Simulation summary

Compound	Space group	Functional	Result
HfS2Br2	#2	r²SCAN+rVV10	Vzz(Hf) -3.34 ×10²¹ V/m²; EFG asymmetry (Hf) 0.30; absolute value of eQV_zz/h at the hafnium nucleus 272 MHz; highest zero-field quadrupole resonance frequency of the Hf nuclei 57.7 MHz
BaMgGa2	#11	r2SCAN	Vzz(Ba) -5.44 ×10²¹ V/m²; EFG asymmetry (Ba) 0.33; absolute value of eQV_zz/h at the barium nucleus 31.0 MHz; highest zero-field quadrupole resonance frequency of the Ba nuclei 15.8 MHz; Vzz(Mg) 1.66 ×10²¹ V/m²; EFG asymmetry (Mg) 0.67
BiSn4Te2Se	#10	r²SCAN+rVV10	Vzz(Bi) 8.20 ×10²¹ V/m²; EFG asymmetry (Bi) 0.12; absolute value of eQV_zz/h at the bismuth nucleus 83.7 MHz; highest zero-field quadrupole resonance frequency of the Bi nuclei 13.9 MHz; Vzz(Se) -2.40 ×10²¹ V/m²; EFG asymmetry (Se) 0.50
Hf2TiIn	P4/mmm	r2SCAN	Vzz(Hf) -1.31 ×10²¹ V/m²; EFG asymmetry (Hf) 0.00; absolute value of eQV_zz/h at the hafnium nucleus 107 MHz; highest zero-field quadrupole resonance frequency of the Hf nuclei 22.9 MHz; Vzz(Ti) 4.28 ×10²¹ V/m²; EFG asymmetry (Ti) 0.00